First-principles data

At the AM05 level, orthorhombic ErBiW₂O₉ in Pnma shows a cell volume of 706.2 Å³ and a number of formula units Z of 4. According to r2SCAN, Sr2BiTaO6 in Pmm2 has a volume of the conventional unit cell (10 atoms) of 167.9 Å³. At the HSE06 level, tetragonal Tl₂MnSiTe₄ in I-42m shows a unit cell volume of 513.8 Å³ and a number of atoms in the cell of 16. At the r²SCAN+rVV10 level, monoclinic C₄H₆O₄Zn in P2₁/c shows a volume of the conventional unit cell of 595.8 Å³ and a number of atoms in the cell of 60.